Compound & Symmetry & System & Theory & Result \\
\hline
Ba-Pd-Ga compound BaPdGa$_{6}$ & P4/mmm, No. 123 & (112) surface plane & r2SCAN+rVV10 & surface energy σ 1.1 J/m^2 \\
Ti-Pd-Pt compound Ti$_{2}$Pd$_{3}$Pt$_{3}$ & R$\bar{3}$m, No. 166 & periodic 1/1 multilayer & PBEsol & cell volume per atom 15 Å^3/atom \\
TaW$_{4}$S$_{9}$Te & R3m, No. 160 & neutral S vacancy (site 6 of 9), supercell size: 45 atoms & GFN1-xTB (tight binding) & near-Fermi-level density of states (DOS, window half-width ≈ 0.4 eV) 0.262 states/eV per atom \\
Sr2NI & R-3m & - & r2SCAN & CBM effective mass 0.51 m₀ \\
Ag$_{4}$HgSi$_{2}$S$_{7}$ & Cc, No. 9 & - & r2SCAN & minimum Si–S interatomic distance 2.09 Å; minimum Ag–S interatomic distance 2.48 Å; minimum Hg–S interatomic distance 2.49 Å \\
Hf$_{3}$Rh$_{4}$Si$_{4}$ (hafnium rhodium silicide) & Immm, No. 71 & - & r2SCAN & rhodium electric field gradient (V$_{zz}$) -5.06 ×10²¹ V/m²; rhodium electric field gradient (EFG) asymmetry parameter 0.48 \\
C$_{10}$H$_{8}$F$_{3}$NO & P$\bar{1}$, No. 2 & - & r2SCAN+rVV10 shifted to the HSE06 gap & direct absorption onset at α = 1 μm⁻¹ 4.21 eV; calculated excess of the optical onset over the energy gap 0.18 eV; direct absorption onset at α = 10 μm⁻¹ 4.27 eV; α$_{direct}$ at λ = 589 nm 0.00 per μm; maximum theoretical PV efficiency for a 0.5-micrometer-thick absorber (direct absorption only) 0.0 % \\
Ni$_{3}$AuAs$_{8}$ (nickel gold arsenide) & R$\bar{3}$, No. 148 & - & r2SCAN & N(E$_{F}$) 0.29 per eV per atom \\
C$_{3}$H$_{8}$ON$_{2}$ & Fdd2, No. 43 & - & r2SCAN+rVV10 & hole effective mass along the a axis 1.2 m₀; c-axis hole mass m$_{h}$,c 5.7 m₀; b-axis hole effective mass 8.8 m₀ \\
Ca$_{3}$Ti$_{2}$O$_{7}$ (calcium titanium oxide) & Cmc2$_{1}$, No. 36 & Na dopant on a Ca site & r2SCAN, against HSE06's band edges & donor transition level below the conduction band minimum 3.10 eV; E$_{A}$ − E$_{V}$ 0.96 eV; ionization energy of the deepest defect level, measured from the nearer band edge 0.96 eV \\
LaBiS & I4/mmm & - & r2SCAN+rVV10 & La 5d PDOS per atom integrated over occupied states 1.8; La 4f PDOS per atom integrated over occupied states 0.2; occupied La 4f band centre relative to E$_{F}$ -2.10 eV; Bi 6s PDOS per atom integrated over occupied states 1.7; occupied Bi 6s band centre relative to E$_{F}$ -10.78 eV; Bi 6p PDOS per atom integrated over occupied states 3.3 \\
CoAsO$_{4}$ & I4$_{1}$md, No. 109 & - & r2SCAN+U & crystallographic density D$_{x}$ 6.12 g/cc \\